r2SCAN gives Ru3Ga2Al (Cmmm) a Fermi-level DOS projected onto Ru 4d orbitals (per eV per Ru atom) of 1.49, a Fermi-level DOS projected onto Ga 4s orbitals (per eV per Ga atom) of 0.008, a Fermi-level DOS projected onto Ga 4p orbitals (per eV per Ga atom) of 0.13 and a Fermi-level DOS projected onto Al 3p orbitals (per eV per Al atom) of 0.14. r2SCAN predicts that Al2GaIr2CoTi3 (Amm2) has a Fermi-level DOS projected onto Ti 3d orbitals (per eV per Ti atom) of 0.44, a Fermi-level DOS projected onto Co 3d orbitals (per eV per Co atom) of 0.46, a Fermi-level DOS projected onto Ir 5d orbitals (per eV per Ir atom) of 0.16, a Fermi-level DOS projected onto Ga 4s orbitals (per eV per Ga atom) of 0.009, a Fermi-level DOS projected onto Ga 4p orbitals (per eV per Ga atom) of 0.25 and a Fermi-level DOS projected onto Al 3p orbitals (per eV per Al atom) of 0.27. r2SCAN predicts that InRu2Mg2 (Cmmm) has a Fermi-level DOS projected onto Ru 4d orbitals (per eV per Ru atom) of 0.63, a Fermi-level DOS projected onto In 5s orbitals (per eV per In atom) of 0.008 and a Fermi-level DOS projected onto In 5p orbitals (per eV per In atom) of 0.15. r2SCAN gives Ga2ZnMn (P4/mmm) a Fermi-level DOS projected onto Mn 3d orbitals (per eV per Mn atom) of 0.33, a Fermi-level DOS projected onto Zn 3d orbitals (per eV per Zn atom) of 0.008, a Fermi-level DOS projected onto Ga 4s orbitals (per eV per Ga atom) of 0.049 and a Fermi-level DOS projected onto Ga 4p orbitals (per eV per Ga atom) of 0.14. r2SCAN gives AlAgSrGe2 (I-4m2) a Fermi-level DOS projected onto Sr 4d orbitals (per eV per Sr atom) of 0.40, a Fermi-level DOS projected onto Ag 4d orbitals (per eV per Ag atom) of 0.090, a Fermi-level DOS projected onto Al 3p orbitals (per eV per Al atom) of 0.26, a Fermi-level DOS projected onto Ge 4s orbitals (per eV per Ge atom) of 0.14 and a Fermi-level DOS projected onto Ge 4p orbitals (per eV per Ge atom) of 0.31. r2SCAN predicts that FeRhIr (P3m1) has a Fermi-level DOS projected onto Fe 3d orbitals (per eV per Fe atom) of 0.93, a Fermi-level DOS projected onto Rh 4d orbitals (per eV per Rh atom) of 1.17 and a Fermi-level DOS projected onto Ir 5d orbitals (per eV per Ir atom) of 1.18. r2SCAN gives Al4GaAu3Sr2 (P-4m2) a Fermi-level DOS projected onto Sr 4d orbitals (per eV per Sr atom) of 0.54, a Fermi-level DOS projected onto Au 5d orbitals (per eV per Au atom) of 0.090, a Fermi-level DOS projected onto Ga 4s orbitals (per eV per Ga atom) of 0.062, a Fermi-level DOS projected onto Ga 4p orbitals (per eV per Ga atom) of 0.29 and a Fermi-level DOS projected onto Al 3p orbitals (per eV per Al atom) of 0.48. r2SCAN+rVV10 predicts that NaTeI4 (I-4m2) has a Fermi-level DOS projected onto Te 5s orbitals (per eV per Te atom) of 0.019, a Fermi-level DOS projected onto Te 5p orbitals (per eV per Te atom) of 0.42 and a Fermi-level DOS projected onto I 5p orbitals (per eV per I atom) of 0.12. r2SCAN+rVV10 predicts that IrSrCl6 (C2/c) has a Fermi-level DOS projected onto Sr 4d orbitals (per eV per Sr atom) of 0.036, a Fermi-level DOS projected onto Ir 5d orbitals (per eV per Ir atom) of 1.84 and a Fermi-level DOS projected onto Cl 3p orbitals (per eV per Cl atom) of 0.25. r2SCAN gives Ba2Au3Ga4Si (P-4m2) a Fermi-level DOS projected onto Ba 5d orbitals (per eV per Ba atom) of 0.60, a Fermi-level DOS projected onto Au 5d orbitals (per eV per Au atom) of 0.11, a Fermi-level DOS projected onto Ga 4s orbitals (per eV per Ga atom) of 0.088, a Fermi-level DOS projected onto Ga 4p orbitals (per eV per Ga atom) of 0.55 and a Fermi-level DOS projected onto Si 3p orbitals (per eV per Si atom) of 0.43. r2SCAN+rVV10 predicts that BiAuSb (C2) has a Fermi-level DOS projected onto Au 5d orbitals (per eV per Au atom) of 0.10, a Fermi-level DOS projected onto Bi 6s orbitals (per eV per Bi atom) of 0.046, a Fermi-level DOS projected onto Bi 6p orbitals (per eV per Bi atom) of 0.29, a Fermi-level DOS projected onto Sb 5s orbitals (per eV per Sb atom) of 0.054 and a Fermi-level DOS projected onto Sb 5p orbitals (per eV per Sb atom) of 0.36. r2SCAN gives Cu2Sr3Ge4 (C2/m) a Fermi-level DOS projected onto Sr 4d orbitals (per eV per Sr atom) of 0.43, a Fermi-level DOS projected onto Cu 3d orbitals (per eV per Cu atom) of 0.15, a Fermi-level DOS projected onto Ge 4s orbitals (per eV per Ge atom) of 0.017 and a Fermi-level DOS projected onto Ge 4p orbitals (per eV per Ge atom) of 0.43. r2SCAN gives Zn2Au3Mn (P4/mmm) a Fermi-level DOS projected onto Mn 3d orbitals (per eV per Mn atom) of 0.33, a Fermi-level DOS projected onto Au 5d orbitals (per eV per Au atom) of 0.059 and a Fermi-level DOS projected onto Zn 3d orbitals (per eV per Zn atom) of 0.005. r2SCAN gives AlGa2RhSc3Ge2 (Amm2) a Fermi-level DOS projected onto Sc 3d orbitals (per eV per Sc atom) of 0.53, a Fermi-level DOS projected onto Rh 4d orbitals (per eV per Rh atom) of 0.22, a Fermi-level DOS projected onto Ga 4s orbitals (per eV per Ga atom) of 0.012, a Fermi-level DOS projected onto Ga 4p orbitals (per eV per Ga atom) of 0.14, a Fermi-level DOS projected onto Al 3p orbitals (per eV per Al atom) of 0.12 and a Fermi-level DOS projected onto Ge 4s orbitals (per eV per Ge atom) of 0.011. r2SCAN gives La4PdIn (F-43m) a Fermi-level DOS projected onto La 5d orbitals (per eV per La atom) of 1.01, a Fermi-level DOS projected onto La 4f orbitals (per eV per La atom) of 0.11, a Fermi-level DOS projected onto Pd 4d orbitals (per eV per Pd atom) of 0.14, a Fermi-level DOS projected onto In 5s orbitals (per eV per In atom) of 0.030 and a Fermi-level DOS projected onto In 5p orbitals (per eV per In atom) of 0.45. r2SCAN gives Y2Pd9Pt (P4/mmm) a Fermi-level DOS projected onto Y 4d orbitals (per eV per Y atom) of 0.20, a Fermi-level DOS projected onto Pd 4d orbitals (per eV per Pd atom) of 0.64 and a Fermi-level DOS projected onto Pt 5d orbitals (per eV per Pt atom) of 1.25. r2SCAN gives Pd3NiZrHf2As4 (Pm) a Fermi-level DOS projected onto Hf 5d orbitals (per eV per Hf atom) of 0.11, a Fermi-level DOS projected onto Zr 4d orbitals (per eV per Zr atom) of 0.18, a Fermi-level DOS projected onto Ni 3d orbitals (per eV per Ni atom) of 0.14, a Fermi-level DOS projected onto Pd 4d orbitals (per eV per Pd atom) of 0.053, a Fermi-level DOS projected onto As 4s orbitals (per eV per As atom) of 0.003 and a Fermi-level DOS projected onto As 4p orbitals (per eV per As atom) of 0.058. r2SCAN predicts that AlGa2Pd (Cmcm) has a Fermi-level DOS projected onto Pd 4d orbitals (per eV per Pd atom) of 0.098, a Fermi-level DOS projected onto Ga 4s orbitals (per eV per Ga atom) of 0.044, a Fermi-level DOS projected onto Ga 4p orbitals (per eV per Ga atom) of 0.22 and a Fermi-level DOS projected onto Al 3p orbitals (per eV per Al atom) of 0.15. r2SCAN gives OsPbBa2O6 (P-1) a Fermi-level DOS projected onto Ba 5d orbitals (per eV per Ba atom) of 0.069, a Fermi-level DOS projected onto Pb 6s orbitals (per eV per Pb atom) of 0.028, a Fermi-level DOS projected onto Pb 6p orbitals (per eV per Pb atom) of 0.043, a Fermi-level DOS projected onto Os 5d orbitals (per eV per Os atom) of 1.66 and a Fermi-level DOS projected onto O 2p orbitals (per eV per O atom) of 0.29. r2SCAN predicts that Ga5Ir6Zr (Cmmm) has a Fermi-level DOS projected onto Zr 4d orbitals (per eV per Zr atom) of 0.19, a Fermi-level DOS projected onto Ir 5d orbitals (per eV per Ir atom) of 0.27, a Fermi-level DOS projected onto Ga 4s orbitals (per eV per Ga atom) of 0.029 and a Fermi-level DOS projected onto Ga 4p orbitals (per eV per Ga atom) of 0.10. r2SCAN+U gives quadruple perovskite SmCu3Mn4O12 (Im-3) a Fermi-level DOS projected onto Sm 5d orbitals (per eV per Sm atom) of 0.004, a Fermi-level DOS projected onto Cu 3d orbitals (per eV per Cu atom) of 0.050, a Fermi-level DOS projected onto Mn 3d orbitals (per eV per Mn atom) of 0.39 and a Fermi-level DOS projected onto O 2p orbitals (per eV per O atom) of 0.076. r2SCAN gives Ru3FeLa2 (R-3m) a Fermi-level DOS projected onto La 5d orbitals (per eV per La atom) of 0.35, a Fermi-level DOS projected onto La 4f orbitals (per eV per La atom) of 0.073, a Fermi-level DOS projected onto Fe 3d orbitals (per eV per Fe atom) of 0.71 and a Fermi-level DOS projected onto Ru 4d orbitals (per eV per Ru atom) of 1.16. r2SCAN+rVV10 predicts that ordered Ba1.5Sr0.5Pd (C2/m) has a Fermi-level DOS projected onto Ba 5d orbitals (per eV per Ba atom) of 0.48, a Fermi-level DOS projected onto Sr 4d orbitals (per eV per Sr atom) of 0.32 and a Fermi-level DOS projected onto Pd 4d orbitals (per eV per Pd atom) of 0.027. r2SCAN+rVV10 gives La8GeTe4S3 (R-3m) a Fermi-level DOS projected onto S 3p orbitals (per eV per S atom) of 0.039.